When pseudolyonsite (Cu₃V₂O₈) is calculated with r2SCAN+U, the formation energy is -1.64 eV atom⁻¹. We ran r²SCAN on AgAu₆Zn₅ in Cmmm and found that its formation energy is -0.20 eV atom⁻¹. When β-GaS is calculated with r2SCAN+rVV10, the formation energy is -0.77 eV atom⁻¹. In the lab, GaS (P63/mmc) shows a formation enthalpy of -46.4 kcal/mol (298 K, combustion calorimetry). When CsMo₄N₅ in P4/mmm is calculated with r²SCAN, the formation energy is -0.22 eV atom⁻¹. We ran LDA on YCu₂GeSi in I4mm (remark: doubtful: it includes the strain energy of another functional's geometry) and found that its formation energy is -0.62 eV atom⁻¹. We ran r²SCAN on Pd₂Ga₃ in P3̄m1 and found that its formation energy is -0.54 eV atom⁻¹. We ran r²SCAN on GdRuO4 in C2/c and found that its formation energy is -2.20 eV atom⁻¹. We ran r²SCAN on Pd₂Pt₄Ag in C2/m and found that its formation energy is -0.01 eV atom⁻¹.